{"compound": "Ir4Pt4Cu5Ni", "space_group": "P1, no. 1", "method": "DFT-r2SCAN", "unit cell volume [Å³]": 188.5, "number of atoms in the cell": 14}
{"compound": "InAl4As4Sb", "space_group": "R3m, no. 160", "method": "GFN1-xTB (tight binding)", "unit cell volume (hexagonal axes) [Å³]": 696.0, "number of formula units Z": 3, "volume per atom [Å³]": 23.20}
{"compound": "RhAsS", "space_group": "Pmn2_1, no. 31", "method": "DFT-PBEsol", "volume of the conventional unit cell (Z = 2) [Å³]": 98.71}
{"compound": "ZrTi2GeO8", "space_group": "I-4, no. 82", "method": "DFT-HSE06", "unit cell volume [Å³]": 238.6, "number of formula units Z": 2, "volume per atom [Å³]": 9.943}
{"compound": "LiLa4CrO8", "space_group": "Cmmm, no. 65", "method": "PBE+U", "unit cell volume (Z = 2) [Å³]": 376.3, "volume per atom [Å³]": 13.44}
{"compound": "HgSn4S5", "space_group": "I4/mmm, no. 139", "method": "DFT-PBE", "unit-cell volume (Z = 2) [Å³]": 495.3}
{"compound": "molybdenum sulfide selenide", "space_group": "P3m1, no. 156", "method": "r²SCAN+rVV10", "cell volume [Å³]": 462.7, "number of atoms in the cell": 24, "volume per atom [Å³]": 19.28}
{"compound": "BeHg3Te4", "space_group": "I-42m", "method": "PET-OMat-S (machine-learned potential)", "unit-cell volume (Z = 2) [Å³]": 522.6}
{"compound": "yttrium indium oxide", "space_group": "R-3, no. 148", "method": "DFT-r2SCAN", "unit cell volume (hexagonal axes) [Å³]": 409.2, "number of formula units Z": 6}
{"compound": "Hf6ReZn5", "space_group": "Cmmm, no. 65", "method": "DFT-PBEsol", "unit cell volume [Å³]": 415.4, "number of atoms in the cell": 24}
{"compound": "hcp barium", "method": "DFT-r2SCAN", "conventional cell volume [Å³]": 131.3, "number of atoms in the cell": 2, "volume per atom [Å³]": 65.65}
{"compound": "alpha-CsCl", "space_group": "Pm-3m", "method": "DFT (LDA)", "unit cell volume (Z = 1) [Å³]": 62.58, "volume per atom [Å³]": 31.29}